Q: What does r²SCAN give for NaLi2TiF8 [P2/m]?
A: The E above hull is 42 meV per atom, the atomization energy per atom is 4.44 eV atom⁻¹ and the mass density is 2.82 g/cm^3.